| Compound | Symmetry | Case | Method | Remark | Surface energy γ [J m⁻²] |
|---|---|---|---|---|---|
| MgSb2(PO4)2(OH)2 | P1 | (010) surface | r2SCAN | - | 0.43 |
| KLaSn3Se5 | R3m, #160 | (10-14) face | r2SCAN | - | 0.38 |
| LiPN2 | I-42d, #122 | (001) face | r2SCAN | may be polar | 2.61 |
| PrWN3 | Pna21, #33 | (010) face | r2SCAN | - | 1.48 |
| Al5As3Sb2 | Imm2, #44 | (010) face, 10.4 Å film | r2SCAN | - | 0.67 |
| LiIr3 | Imm2, #44 | (001) face | r2SCAN | - | 2.34 |
| MoCoNi | P3m1, #156 | (11-20) face, 6.5 Å film | vdW-DF-cx | doubtful: it includes the strain energy of another functional's geometry | 2.66 |
| CdF2·2H2O | I-4m2 | (101) surface | r²SCAN+rVV10 | - | 0.44 |